The (210) surface of Sr2BN2I (space group P21/m) (ending in 2 N over SrN2, from the bulk band edges) was studied in HSE06 hybrid DFT, where its valence band maximum below the vacuum level equals 4.98 eV.
Sc3TiNb3N8 (space group R-3m, no. 166) was studied in r2SCAN meta-GGA, where its avg. Im ε_inter for λ from 800 to 2500 nm equals 9.1.
Within r2SCAN meta-GGA, Cu12GaAl3 (space group P4/mmm, no. 123) is found to have a reflectance trough wavelength of 520 nm and a reflectivity at the dip wavelength of 46 %.
Tl6RuF12 (space group P-1, no. 2) was studied in r2SCAN meta-GGA, where its unsigned on-site spin magnetic moment (Ru, w/ SOC) equals 1.13 μ_B and its spin contribution to the total magnetic moment with SOC equals 1.99 μB per formula unit.
Within HSE06 hybrid DFT, holes in the valence band of melilite-type Ho2Be2SiO7 (remark: The holes are so heavy that they may hop rather than move in bands, which the calculation assumes) is found to have a (S²σ/τ)_max at T = 300 K of 16 ×10¹⁰ W/(m K² s), a (S²σ/τ)_max at T = 600 K of 17 ×10¹⁰ W/(m K² s) and a (S²σ/τ)_max at T = 900 K of 17 ×10¹⁰ W/(m K² s).
C2H2N4O12 (space group P21/c, no. 14) was studied in r²SCAN+rVV10 shifted to the HSE06 gap, where its long-wavelength limit of the optical refractive index n∞ equals 1.67, its clamped-ion dielectric permittivity ε(∞) equals 2.80, its refractive index n (λ = 589 nm) equals 1.70, its optical anisotropy Δn in the long-wavelength limit equals 0.152, its double refraction for 589 nm light equals 0.160 and its Vd equals 40.
Within r²SCAN+rVV10, CsEuHgSe3 (space group Cmcm, no. 63) is found to have a total magnetic moment per atom of 0.00 μB per atom.
Within PET-MAD-S 1.6 (machine-learned potential), Ba2GaBi2 (space group Cmc21, no. 36) is found to have a modulus of rigidity (Hill average) of 9.29 GPa, a Young's modulus E in the Hill approximation of 24.94 GPa, a ν_VRH of 0.342, a polycrystalline longitudinal sound velocity of 2.481 km s⁻¹, a S-wave velocity of the polycrystalline material of 1.216 km s⁻¹ and a ΘD (elastic) of 118.6 K.
Sm2OSeF2 (space group P63/m) was studied in r2SCAN meta-GGA, where its modulus of rigidity (G) equals 51.1 GPa, its E-modulus equals 130 GPa, its lateral contraction ratio ν equals 0.27, its density equals 7.04 g/cc, its modulus of hydrostatic compression equals 93.4 GPa and its universal anisotropy index A^U equals 0.08.
Within r²SCAN+rVV10 with HSE06 band edges, oxygen incorporated on the selenium sublattice in hafnium triselenide (space group P21/m, no. 11) (site 2e at 0.74 0.25 0.45, in the growth that favours it most) is found to have a defect formation energy with EF halfway between the VBM and CBM of 1.65 eV.
Within r2SCAN meta-GGA, stannite Cu2CoSiS4 is found to have a Weiss constant θ of -102 K.
Within r2SCAN meta-GGA, MoRuAl4 (space group Cmmm, no. 65) is found to have a ΔEf of -0.39 eV per atom.